Calculated properties

Within HSE06, orthorhombic Cu<sub>2</sub>Se<sub>3</sub>Si in Cmc2<sub>1</sub>, No. 36 is found to have a net moment of 0.00 μB per formula unit.
β-O<sub>3</sub>Rh<sub>2</sub> was studied in r2SCAN, where its net moment equals 0.00 μB per formula unit.
RbCrS2 in R3m was studied in r2SCAN (remark: another spin order may be lower), where its total spin moment per formula unit equals 3.0 μB.
orthorhombic CoGeY in Pnma, No. 62 was studied in PBE, where its magnetic moment equals 0.00 μB per formula unit.
Within r2SCAN, tetragonal Eu<sub>2</sub>MnO<sub>7</sub>Si<sub>2</sub> in P-42<sub>1</sub>m, No. 113 is found to have a magnetic moment of 9.0 μB/formula unit.
rhombohedral Br<sub>6</sub>PdTl<sub>2</sub> in R-3, No. 148 was studied in r2SCAN+rVV10, where its magnetic moment equals 0.00 μB per formula unit.
AuGa in Pnma was studied in r2SCAN, where its magnetic moment equals 0.00 μB per formula unit.
Within r2SCAN+rVV10, CsScMnBr6 in P312 (remark: another spin order may be lower) is found to have a net magnetic moment per formula unit of 5.00 μB.
Within r2SCANh, Cu24As7PoS31Br in Cm is found to have a total magnetic moment of 0.00 μB/formula unit.
rhombohedral Os<sub>3</sub>Ta<sub>2</sub>ZnZr<sub>2</sub> in R-3m, No. 166 was studied in r2SCAN, where its magnetic moment equals 0.00 μB/formula unit.
Within r2SCAN, hexagonal Co<sub>3</sub>Li<sub>5</sub>N<sub>3</sub> in P-62m, No. 189 is found to have a magnetic moment of 0.00 μB per formula unit.
Within r2SCAN, PdPt3Sc4O14 in C2/m is found to have a total magnetic moment of 0.00 μB per formula unit.